TiMo5Sb2 (P-4m2, No. 115) by MACE-MPA-0 (machine-learned potential) -> Hill shear modulus 60.76 GPa, E_VRH 166.8 GPa, C11 343.2 GPa, C12 162.5 GPa, C13 153.0 GPa, C33 340.0 GPa
FrEuMnSe3 (Cmcm, No. 63) by r2SCAN+rVV10 -> occupied Se 4p band center relative to the Fermi level -2.10 eV
Sc3InS6 (R3), Mg on In's site, in the growth that favours it most by r2SCAN with HSE06 band edges -> E_form at the VBM (q = +1) 0.70 eV, E_form at the VBM (q = -1) 1.44 eV
Fe4SnC2Se (P-6m2), on the lattice of V4SnC2Se by rMS-RPBEl -> mean density of states in a window of roughly ±0.2 eV centred on E_F 0.721 states/eV per atom, spin polarization near E_F -36.97 %, largest atomic spin magnetic moment 2.484 Bohr magnetons
Ge6PbTe8 (R-3, No. 148) by r2SCAN+rVV10 -> E_f 0.00 eV per atom
Ni6CuGe (P-6m2, No. 187), under uniaxial strain of +2% in the [1-100] direction by N12 -> mean density of states in a window of roughly ±0.2 eV centred on E_F 1.261 states/eV per atom, spin polarization near E_F -35.30 %, largest atomic spin magnetic moment 0.200 Bohr magnetons
Hf3InCN (P-3m1) by r2SCAN -> DOS at the Fermi level (SOC included) 0.32 per eV per atom
SnZrCl6 (R-3, No. 148), copper replacing tin, 1/4 substitution by MN15 -> net spin magnetic moment per cell 1 Bohr magnetons, largest atomic spin magnetic moment 0.591 Bohr magnetons
Hg3In6P7Se2 (Imm2) by r2SCAN+rVV10, with independent particles -> imaginary part of the film's refractive index at 193 nm 2.29, real part of the film's complex refractive index at 193 nm 1.61, thickness needed to block 193 nm light to OD 3 47 nm
BaSr2SnO5 (Immm, No. 71) by r2SCAN -> G 54.3 GPa, Young modulus 140 GPa, transverse contraction ratio 0.29, ρ_calc 5.85 g/cm³, modulus of hydrostatic compression 109 GPa, universal anisotropy index A^U 0.91
KReH2Cl8 (P-1, No. 2) by r2SCAN+rVV10 -> average spin moment per Re atom including induced moments 2 Bohr magnetons
Na2BiScS4 (P2/m, No. 10) by r2SCAN + spin-orbit coupling -> spin splitting ΔE_VB 0.00 meV, valence-band spin-splitting coefficient α 0.00 eV Å, spin splitting Δ_CB 0.00 meV, conduction-band spin-splitting coefficient α 0.00 eV Å
CuIn3P2Te2(001) (P-4m2, No. 115) by r2SCAN+rVV10 -> surface ionization potential (IP) 5.66 eV
Sc5Sn3S (P63/mcm) by r2SCAN -> reflection dip wavelength λ_dip 400 nm, reflectance at the dip minimum 38 %
BaCuIO6 (P312, No. 149) by r2SCAN -> hole effective mass in the ab plane 10 m0, c-axis hole mass m_h,c 20 m0
NaMoTl2F6 (Fm-3m, No. 225), under biaxial strain of -1% in the (111) plane by GW (G₀W₀@r2SCAN) -> computed bandgap energy 3.49 eV